Computed values

At the DFT-PBEsol level, WVO4 (space group Imm2) shows a density of states within about 0.2 eV of the Fermi level of 0.417 states/eV per atom, a spin polarisation near the Fermi level of -23.18 %, a shear modulus (Hill average) of 25.09 GPa, a Young's modulus (Hill average) of 70.24 GPa, a largest spin moment on one atom of 1.301 μB and a Poisson's ratio (Hill average) of 0.400. At the a model fitted to full electron-phonon transport (PBEsol, on bands fitted to HSE06's) level, Sr2BeO3 (space group Cmce) shows a best power factor with electrons, as a mean over directions, by a model fitted to full matrix elements of 1.8 μW/(cm K²). According to DFT-r2SCAN, the ScFeGe(11-20) surface (space group P-62m) has a surface energy of 1.63 J/m2. According to DFT-r2SCAN, the (0001) surface of BaSrCu2As2 (space group P-3m1) has a surface energy of 0.91 J/m2. At the DFT (LDA) level, a (10-10) thin film of Sc3Pt2 (about 12 Å thick, with Pd for the outermost Pt) shows a work function of 3.94 eV. According to r²SCAN+rVV10, P63/mmc La(0001) on P63mc AlN(10-10) (remark: this method failed a lab check: work of separation) has a work of separation of 2.41 J/m². According to r²SCAN+rVV10, PbS2O3 (space group Pbca) has an elastic constant (C11) of 90.1 GPa, an elastic constant (C12) of 25.2 GPa, an elastic constant (C13) of 18.0 GPa, an elastic constant (C22) of 82.1 GPa, an elastic constant (C23) of 18.2 GPa and an elastic constant (C33) of 89.4 GPa. At the DFT-r2SCAN level, LaAg4Al3 (space group R-3m) shows a volume of 19.7 Å³/atom.